Task: estimate the DFT (r2SCAN) result for Ca₄GaAl₃ (Pmm2, #25).
Answer: shortest Al–Al distance 2.69 angstrom, nearest-neighbour Ga–Al distance 2.70 angstrom, nearest-neighbour Ca–Ga distance 3.18 angstrom and nearest-neighbour Ca–Al distance 3.19 angstrom

Task: estimate the r2SCAN+rVV10 result for FrAuPuSe₃ (Cmcm, #63).
Answer: nearest-neighbour Au–Se distance 2.54 angstrom, nearest-neighbour Pu–Se distance 2.84 angstrom and nearest-neighbour Fr–Se distance 3.68 angstrom